| compound | symmetry | method | result |
|---|---|---|---|
| Y3PtAu2In3 | P-62m | r2SCAN | unscreened Drude plasma energy 3.76 eV; smallest principal Drude plasma energy ħω_p 2.60 eV; energy of the lowest-lying plasmon 12.94 eV; solar absorptance at zero transmittance 46 %; visible light transmission (VLT) through a 10 nm film 25 %; hyperbolic bandwidth 0.19 eV |
| Pd6Sn2Se | P-62m | r2SCAN | unscreened Drude plasma energy 4.15 eV; energy of the lowest-lying plasmon 13.44 eV; −ε_1/ε_2 at 633 nm 0.38; solar absorptance at zero transmittance 38 %; visible light transmission (VLT) through a 10 nm film 29 %; hyperbolic bandwidth 0.00 eV |
| Sr2NiFeO6 | Fm-3m | r²SCAN+U | unscreened Drude plasma energy 3.60 eV; energy of the lowest-lying plasmon 4.19 eV; extent of the optically clear region above the plasmon energy 0.00 eV; solar absorptance at zero transmittance 59 %; visible light transmission (VLT) through a 10 nm film 60 %; average interband contribution to Im(ε) in the 800–2500 nm range 8.2 |
| Mg8IrAg2 | C2/m | r2SCAN | unscreened Drude plasma energy 5.45 eV; smallest principal Drude plasma energy ħω_p 4.54 eV; energy of the lowest-lying plasmon 11.06 eV; −ε_1/ε_2 at 633 nm 0.55; solar absorptance at zero transmittance 26 %; visible light transmission (VLT) through a 10 nm film 24 % |
| MgRh2Ga | P4/mmm | r2SCAN | unscreened Drude plasma energy 5.94 eV; energy of the lowest-lying plasmon 18.62 eV; −ε_1/ε_2 at 633 nm 0.04; solar absorptance at zero transmittance 41 %; visible light transmission (VLT) through a 10 nm film 28 %; hyperbolic bandwidth 0.00 eV |
| Sr2ZnFeO6 | Fm-3m | r²SCAN+U | unscreened Drude plasma energy 2.20 eV; energy of the lowest-lying plasmon 4.65 eV; extent of the optically clear region above the plasmon energy 0.00 eV; −ε_1/ε_2 at 633 nm 0.05; solar absorptance at zero transmittance 65 %; visible light transmission (VLT) through a 10 nm film 50 % |
| ScIrGaAl4 | P4/mmm | r2SCAN | unscreened Drude plasma energy 4.58 eV; smallest principal Drude plasma energy ħω_p 3.48 eV; energy of the lowest-lying plasmon 16.62 eV; solar absorptance at zero transmittance 46 %; visible light transmission (VLT) through a 10 nm film 24 %; hyperbolic bandwidth 0.00 eV |
| InCr2S4 | Fd-3m | r2SCAN | unscreened Drude plasma energy 2.26 eV; energy of the lowest-lying plasmon 1.25 eV; extent of the optically clear region above the plasmon energy 0.00 eV; solar absorptance at zero transmittance 70 %; visible light transmission (VLT) through a 10 nm film 67 %; average interband contribution to Im(ε) in the 800–2500 nm range 7.9 |
| CaYAu2In4 | Amm2 | r2SCAN | unscreened Drude plasma energy 3.55 eV; smallest principal Drude plasma energy ħω_p 3.20 eV; energy of the lowest-lying plasmon 11.73 eV; −ε_1/ε_2 at 633 nm 0.08; solar absorptance at zero transmittance 40 %; visible light transmission (VLT) through a 10 nm film 17 % |
| NiPt2Te4 | C2/m | r2SCAN | unscreened Drude plasma energy 3.78 eV; smallest principal Drude plasma energy ħω_p 3.49 eV; energy of the lowest-lying plasmon 19.05 eV; −ε_1/ε_2 at 633 nm 0.58; solar absorptance at zero transmittance 34 %; visible light transmission (VLT) through a 10 nm film 30 % |
| Sc2Fe3Sn | P6_3/mmc | r2SCAN | unscreened Drude plasma energy 1.39 eV; energy of the lowest-lying plasmon 16.16 eV; −ε_1/ε_2 at 633 nm 0.13; solar absorptance at zero transmittance 42 %; visible light transmission (VLT) through a 10 nm film 24 %; hyperbolic bandwidth 0.00 eV |
| Y2IrCu | P2_1/m | r2SCAN | unscreened Drude plasma energy 3.55 eV; smallest principal Drude plasma energy ħω_p 2.85 eV; solar absorptance at zero transmittance 43 %; visible light transmission (VLT) through a 10 nm film 26 %; average interband contribution to Im(ε) in the 800–2500 nm range 32 |
| Ca4MgGa2 | R-3m | r2SCAN | unscreened Drude plasma energy 1.94 eV; smallest principal Drude plasma energy ħω_p 1.84 eV; energy of the lowest-lying plasmon 10.65 eV; −ε_1/ε_2 at 633 nm 0.14; solar absorptance at zero transmittance 47 %; visible light transmission (VLT) through a 10 nm film 32 % |
| Cu6AgAu5 | Cmmm | r2SCAN | unscreened Drude plasma energy 8.05 eV; smallest principal Drude plasma energy ħω_p 7.98 eV; −ε_1/ε_2 at 633 nm 1.5; solar absorptance at zero transmittance 20 %; visible light transmission (VLT) through a 10 nm film 43 %; hyperbolic bandwidth 0.00 eV |
| Y4Ag3Al | P4/mmm | r2SCAN | unscreened Drude plasma energy 3.71 eV; smallest principal Drude plasma energy ħω_p 3.16 eV; energy of the lowest-lying plasmon 11.65 eV; −ε_1/ε_2 at 633 nm 0.27; solar absorptance at zero transmittance 43 %; visible light transmission (VLT) through a 10 nm film 36 % |
| NbIr3Al2 | P4/mmm | r2SCAN | unscreened Drude plasma energy 6.20 eV; smallest principal Drude plasma energy ħω_p 6.11 eV; solar absorptance at zero transmittance 45 %; visible light transmission (VLT) through a 10 nm film 21 %; hyperbolic bandwidth 0.00 eV; average interband contribution to Im(ε) in the 800–2500 nm range 8.2 |
| Sr3Au8Bi | R3m | r2SCAN | unscreened Drude plasma energy 2.82 eV; smallest principal Drude plasma energy ħω_p 1.78 eV; −ε_1/ε_2 at 633 nm 0.42; solar absorptance at zero transmittance 37 %; visible light transmission (VLT) through a 10 nm film 30 %; hyperbolic bandwidth 0.00 eV |
| Pd4Pt4Te | I4/mmm | r2SCAN | unscreened Drude plasma energy 4.52 eV; smallest principal Drude plasma energy ħω_p 4.20 eV; energy of the lowest-lying plasmon 20.35 eV; −ε_1/ε_2 at 633 nm 0.73; solar absorptance at zero transmittance 28 %; visible light transmission (VLT) through a 10 nm film 19 % |
| CuAgZnAl | P4mm | r2SCAN | unscreened Drude plasma energy 7.65 eV; smallest principal Drude plasma energy ħω_p 7.31 eV; energy of the lowest-lying plasmon 12.83 eV; −ε_1/ε_2 at 633 nm 0.31; solar absorptance at zero transmittance 28 %; visible light transmission (VLT) through a 10 nm film 16 % |
| FeIr | Pm-3m | r2SCAN | unscreened Drude plasma energy 2.12 eV; energy of the lowest-lying plasmon 19.81 eV; solar absorptance at zero transmittance 36 %; visible light transmission (VLT) through a 10 nm film 7 %; average interband contribution to Im(ε) in the 800–2500 nm range 41 |
| TiRhZn6 | P-6m2 | r2SCAN | unscreened Drude plasma energy 2.46 eV; smallest principal Drude plasma energy ħω_p 2.40 eV; energy of the lowest-lying plasmon 14.61 eV; solar absorptance at zero transmittance 47 %; visible light transmission (VLT) through a 10 nm film 23 %; hyperbolic bandwidth 0.00 eV |
| Mn4Fe2Ga3 | P-3m1 | r2SCAN | unscreened Drude plasma energy 5.50 eV; smallest principal Drude plasma energy ħω_p 4.93 eV; energy of the lowest-lying plasmon 15.70 eV; −ε_1/ε_2 at 633 nm 0.10; solar absorptance at zero transmittance 42 %; visible light transmission (VLT) through a 10 nm film 30 % |
| YCo2Ga2B | P4/mmm | r2SCAN | unscreened Drude plasma energy 3.73 eV; smallest principal Drude plasma energy ħω_p 3.02 eV; energy of the lowest-lying plasmon 15.63 eV; solar absorptance at zero transmittance 50 %; visible light transmission (VLT) through a 10 nm film 37 %; hyperbolic bandwidth 0.00 eV |
| La2ScZrPt2 | Ibam | r2SCAN | unscreened Drude plasma energy 3.50 eV; smallest principal Drude plasma energy ħω_p 3.23 eV; energy of the lowest-lying plasmon 12.01 eV; −ε_1/ε_2 at 633 nm 0.05; solar absorptance at zero transmittance 45 %; visible light transmission (VLT) through a 10 nm film 26 % |
| Hf2GaN | P6_3/mmc | r2SCAN | unscreened Drude plasma energy 4.45 eV; smallest principal Drude plasma energy ħω_p 4.02 eV; energy of the lowest-lying plasmon 15.61 eV; solar absorptance at zero transmittance 45 %; visible light transmission (VLT) through a 10 nm film 20 %; hyperbolic bandwidth 0.00 eV |
| HfTi2Ni2 | P4/mbm | r2SCAN | unscreened Drude plasma energy 2.62 eV; smallest principal Drude plasma energy ħω_p 2.22 eV; energy of the lowest-lying plasmon 15.38 eV; −ε_1/ε_2 at 633 nm 0.17; solar absorptance at zero transmittance 38 %; visible light transmission (VLT) through a 10 nm film 23 % |
| MgPt2Si | Cmcm | r2SCAN | unscreened Drude plasma energy 5.29 eV; smallest principal Drude plasma energy ħω_p 4.09 eV; energy of the lowest-lying plasmon 19.85 eV; −ε_1/ε_2 at 633 nm 0.13; solar absorptance at zero transmittance 42 %; visible light transmission (VLT) through a 10 nm film 32 % |
| Ba2NiPd3Sn4 | P-4m2 | r2SCAN | unscreened Drude plasma energy 4.23 eV; smallest principal Drude plasma energy ħω_p 2.85 eV; energy of the lowest-lying plasmon 11.30 eV; −ε_1/ε_2 at 633 nm 0.61; solar absorptance at zero transmittance 38 %; visible light transmission (VLT) through a 10 nm film 40 % |
| La8CuZn2 | C2/m | r2SCAN | unscreened Drude plasma energy 2.32 eV; smallest principal Drude plasma energy ħω_p 1.96 eV; energy of the lowest-lying plasmon 10.57 eV; −ε_1/ε_2 at 633 nm 0.56; solar absorptance at zero transmittance 31 %; visible light transmission (VLT) through a 10 nm film 20 % |
| Sc4GeSe2S | P2/m | r2SCAN | unscreened Drude plasma energy 3.94 eV; smallest principal Drude plasma energy ħω_p 3.34 eV; energy of the lowest-lying plasmon 18.14 eV; solar absorptance at zero transmittance 57 %; visible light transmission (VLT) through a 10 nm film 43 %; hyperbolic bandwidth 0.00 eV |
| YRhGe3 | Pmn2_1 | r2SCAN | unscreened Drude plasma energy 2.27 eV; smallest principal Drude plasma energy ħω_p 1.74 eV; energy of the lowest-lying plasmon 16.31 eV; solar absorptance at zero transmittance 43 %; visible light transmission (VLT) through a 10 nm film 20 %; hyperbolic bandwidth 0.00 eV |
| In3Ga | Fm-3m | r2SCAN | unscreened Drude plasma energy 9.83 eV; energy of the lowest-lying plasmon 11.45 eV; −ε_1/ε_2 at 633 nm 3.7; solar absorptance at zero transmittance 8 %; visible light transmission (VLT) through a 10 nm film 13 %; average interband contribution to Im(ε) in the 800–2500 nm range 55 |